{"compound": "Yb3Cu4Si4", "space_group": "C2/m", "system": "As substituting for Si (6-fold site), 1 in 12", "method": "r2SCAN", "cell parameter a [Å]": 7.741, "cell length b [Å]": 13.53, "c-axis length [Å]": 4.121, "average distance from the dopant site to its 6 nearest neighbors [Å]": 2.640, "relative variation of the volume per atom [%]": 0.741}
{"compound": "In2S3", "space_group": "No. 9", "method": "r²SCAN+rVV10", "average atomic basin volume of indium from Bader analysis [Å³]": 18.9, "average atomic basin volume of sulfur from Bader analysis [Å³]": 30.6}
{"compound": "SrPtIn3", "space_group": "Pnma", "method": "r2SCAN", "average Bader charge of Sr [e]": 1.34, "average Bader charge of Pt [e]": -1.43, "average Bader charge of In [e]": 0.03}
{"compound": "A-site-ordered perovskite LaMn3Cr4O12", "method": "r²SCAN+U", "effective mass of electrons [mₑ]": 17.00}